{"compound": "Ag2CdSiS3Se", "space_group": "Cm", "system": "(010) surface, 7.8 Å film", "method": "HSE06", "surface energy σ [J/m²]": 0.34}
{"compound": "Sc4InGaO", "space_group": "Cmcm", "method": "r2SCAN", "real part ε_1 of the complex permittivity for 633 nm light": -0.74, "imaginary part of the dielectric function at 633 nm": 17}
{"compound": "BaAgGe3", "space_group": "No. 107", "method": "optB88-vdW", "volume [Å^3/atom]": 23.5}
{"compound": "NiCu3Zn2", "space_group": "No. 12", "method": "r2SCAN", "D(E_F) [per eV per atom]": 0.28}